Calculated properties

Q: What does r²SCAN+rVV10 give for C6H8Be2F6N4 (C2/c)?
A: The Pugh's ratio B/G is 2.13, the v_l is 4.63 km/s, the transverse acoustic velocity is 2.49 km/s, the mean sound velocity v_m is 2.78 km/s, the Debye characteristic temperature is 402 K and the minimal lattice thermal conductivity (k_min) is 1.3 W m-1 K-1.

Q: What does r2SCAN give for BaTaO3 (Pm-3m)?
A: The elongation of the equilibrium crystal shape is 1, the particle flatness (Wulff model) is 1, the surface energy weighted by Wulff facet area fractions is 1.28 J m⁻², the 5 nm particle formation energy is -3.009 eV per atom and the sphericity (Wulff construction) is 0.98.

Q: What does r²SCAN with spin–orbit coupling give for C15 CaNi2 (Fd-3m)?
A: The orbital magnetic moment of nickel with spins along the a axis is 0.019 μB.

Task: estimate the r2SCAN result for WFe2Si (P4/mmm).
Answer: magnetization M 0.0 μB per atom

Task: estimate the HSE06 result for Ba2PoF8 (Imm2).
Answer: calculated smallest direct gap 6.61 eV, calculated band-gap energy (incl. SOC) 5.19 eV and calculated lowest direct bandgap including spin-orbit interaction 5.24 eV

Task: estimate the r²SCAN+rVV10 result for Cs2WO4 (Pnma).
Answer: formation energy per atom -2.4 eV per atom

Q: What does r2SCAN give for NH4LuP2O7 (P2_1/c)?
A: The nitrogen 2p occupation number per atom is 4.2, the DOS-weighted average of E − E_VBM over occupied N 2p states is -7.12 eV, the hydrogen 1s occupation number per atom is 0.4, the DOS-weighted average of E − E_VBM over occupied H 1s states is -7.17 eV, the lutetium 5d occupation number per atom is 1.2 and the DOS-weighted average of E − E_VBM over occupied Lu 5d states is -3.34 eV.

Task: estimate the r²SCAN with HSE06 band edges result for phosphorus-site oxygen in Ga2SbP (I-42d).
Answer: PL band width W(300 K) for hole capture by the 0 state 0.30 eV

Task: estimate the r²SCAN+rVV10 result for Cu2MnAlTe4 (I-42m).
Answer: average self-force constant of Cu 76 N/m, average self-force constant of Mn 102 N/m, average self-force constant of Al 126 N/m and average self-force constant of Te 121 N/m

Q: What does r2SCAN give for In2AgBa3 (Cmmm)?
A: The Fermi-level density of states is 0.49 per eV per atom.

Task: estimate the r²SCAN with spin–orbit coupling result for conduction electrons in TaGa3Sr3Si2O14 (P321).
Answer: maximum S²σ/τ at 300 K 4.0 ×10¹⁰ W/(m K² s), maximum S²σ/τ at 600 K 12 ×10¹⁰ W/(m K² s) and maximum S²σ/τ at 900 K 17 ×10¹⁰ W/(m K² s)

Task: estimate the r2SCAN result for Fe5Te4 (C2/m).
Answer: maximum spin moment within an atomic sphere 2.96 μB

Task: estimate the r2SCAN result for Am5AgS8 (I-4).
Answer: calculated energy gap E_g in the insulating spin channel 2.65 eV

Q: What does LDA give for AlB2-type ZrB2(11-20) surface (P6/mmm)?
A: The work function Φ is 4.2 eV.
In experiments on ZrB2 (P6/mmm), the work function is 3.6 eV (thermionic emission).

Task: estimate the r²SCAN+rVV10 result for MoWO5 (I-42d).
Answer: mass density 6.69 g cm⁻³, energy relative to the most stable decomposition products 136 meV/atom, cohesive energy of the solid 6.21 eV per atom and DOS at the Fermi level 0.34 per eV per atom

Q: What does r²SCAN+rVV10, against HSE06's band edges give for interstitial Na in AgMg2AlTe4 (I-42m)?
A: The donor ionisation energy (E_C − E_D) is 0.39 eV, the acceptor charge transition level referenced to the VBM is 2.29 eV and the ionization energy of the deepest defect level, measured from the nearer band edge is 0.39 eV.

Task: estimate the r2SCAN result for TiRu6Si5 (Cmmm) (remark: metallic, and in good metals electrons carry most of the heat).
Answer: Pugh's ratio B/G 2.30, v_l 7.06 km/s, transverse acoustic velocity 3.71 km/s, mean sound velocity v_m 4.14 km/s, Debye characteristic temperature 530 K and minimal lattice thermal conductivity (k_min) 1.5 W m-1 K-1

Task: estimate the rev-vdW-DF2 result for Al2GaLa2Ge (P-6m2) (ε_biax = +0.5% in the (0001) plane).
Answer: calculated band-gap energy 0.0 eV

Q: What does r2SCAN give for an amorphous Hf0.7Lu0.3O1.85/1L MoSe2 stack (remark: a learned potential made the glass; this method failed its lab check)?
A: The density of the dielectric is 9.115 g cm⁻³ and the insulator's high-frequency relative permittivity ε_∞ is 4.019.

Q: What does HSE06 give for AlSiP3(100) surface (Pnma) (5.9 Å thick layer) (remark: doubtful: the cells may differ in a second way, such as a distortion that only some of them made, so their differences needn't come from the stated change)?
A: The γ_surf is 0.5 J m⁻².

Task: estimate the LDA result for ZnCu3Sc2Mg2 (P-4m2).
Answer: cell volume per atom 15 Å³/atom

Q: What does r2SCAN give for PdMg2Si (P6_3/mmc)?
A: The formation energy per atom is -0.4 eV per atom.

Task: estimate the r²SCAN+rVV10 result for RbNa2AcCl6 (R3).
Answer: m* of holes parallel to the (001) plane 9.3 m0 and hole effective mass along the c axis 22 m0

Task: estimate the r2SCAN result for Rh3RuLa2Si4 (P-4m2).
Answer: ρλ along the worst axis 22.9 ×10⁻¹⁶ Ω m²